## Cu2HgSiTe2S2 (C2)
r²SCAN results
mean Bader charge (Cu): 0.40 e
mean Bader charge (Hg): 0.35 e
mean Bader charge (Si): 1.71 e
mean Bader charge (Te): -0.36 e
mean Bader charge (S): -1.08 e

## Tl2InNpI6 (R3)
r2SCAN+rVV10 results
calculated least direct gap: 1.65 eV
calculated band gap with spin-orbit coupling: 1.67 eV

## Mn2SnV3(PO4)6 (P1)
r2SCAN+U results
sizes of spin moments (with spin-orbit coupling, Mn): 4.31 μB

## BaCa2Y6O12 (P-6)
DD-r2SCANH with spin-orbit coupling results
calculated band gap: 5.71 eV

## Li7W5O16 (P1)
r2SCAN+U+rVV10 results
bulk modulus: 99 GPa

## Ba2NdIrO6 (Fm-3m)
r²SCAN results
electrons per atom (filled shells, O 2p): 5.0
band centre from the Fermi level (filled shells, O 2p): -3.55 eV

## Cs2Cu3CoF10 (P-1)
r2SCAN+U shifted to the HSE06 gap results
refractive index at 589 nm (at 30° from b): 1.51
refractive index at 589 nm (at 52° from c): 1.56
refractive index at 589 nm (at 42° from c): 1.58

## Na2PdO2 (Immm), S_O, optimal growth conditions for forming the defect
r2SCAN with HSE06 band edges results
formation energy with Fermi level in mid gap: 3.05 eV

## Hf9Mo4S (P63/mmc)
r²SCAN results
shear modulus: 33.9 GPa
Young's modulus: 94.0 GPa
Poisson ratio: 0.39
density: 12.2 g/cm³
hydrostatic bulk modulus: 139 GPa

## Pt3Sn(111)/LaOBr(001) (matlockite structure) stack
r2SCAN+rVV10 results
spacing: 3.12 Å

## NdPt2Ge2 (P4/nmm)
r²SCAN results
remark: 4f levels left out
calculated band gap: 0.00 eV

## Y2Ni2Si (Immm)
GGA-PBEsol results
energy of formation: -0.69 eV per atom